Calculated properties

O₃Rb₂Sn₂ (R-3m) / strained cells' levels (r2SCAN, without spin-orbit coupling) / electron deformation potential: 3.4 eV